{"formula": "Y2Pd3", "sg": "Cmce", "xc": "r²SCAN", "mean Y Bader volume [Å3]": 16.1, "mean Pd Bader volume [Å3]": 23.7}
{"formula": "rhombohedral KOsCl6", "sg": "R-3", "xc": "r2SCAN+rVV10", "mean K Bader volume [Å3]": 21.8, "mean Os Bader volume [Å3]": 12.8, "mean Cl Bader volume [Å3]": 27.5}
{"formula": "orthorhombic Ti3Zn2In2", "sg": "Cmmm", "xc": "r²SCAN", "mean Ti Bader volume [Å3]": 13.1, "mean Zn Bader volume [Å3]": 16.9, "mean In Bader volume [Å3]": 24.1}
{"formula": "CsCuF5", "sg": "Immm", "xc": "r²SCAN", "mean Cs Bader volume [Å3]": 33.5, "mean Cu Bader volume [Å3]": 6.4, "mean F Bader volume [Å3]": 14.3}